According to PET-MAD-S 1.6 (machine-learned potential), CdHgTeSe (Cm) has a conventional cell volume of 515.1 Å³, a number of formula units Z of 4 and a volume per atom of 32.20 Å³. At the r²SCAN+rVV10 level, AlSc₃N₄ (Pmmm) shows a unit-cell volume (8 atoms) of 84.95 Å³ and a volume per atom of 10.62 Å³. According to PET-OMat-S (machine-learned potential), NiPt₃Ti₄Ge₄ (R3m) has a unit cell volume (hexagonal axes) of 621.3 Å³, a number of atoms in the cell of 36 and a volume per atom of 17.26 Å³. According to r2SCAN, Ta₂TlCsS₆ (Cm) has a volume of the conventional unit cell of 593.2 Å³ and a number of formula units Z of 2.